First-principles data

Na2Cm2Ti3O10 [I4/mmm, tetragonal]; r2SCAN meta-GGA; conventional cell volume (34 atoms): 413.8 Å³
YPtAs [P6_3/mmc, hexagonal]; r2SCAN meta-GGA; conventional cell volume: 242.3 Å³; number of atoms in the cell: 12